Simulation summary

orthorhombic Al2 Ge1 N4 Zn1 (Pmn2<sub>1</sub>) (start: r²SCAN, carriers: holes) was studied in G0W0 from r2SCAN, with spin-orbit coupling where it matters, at 300 K, where its density-of-states mass of the holes by G0W0 equals 3.56 mₑ.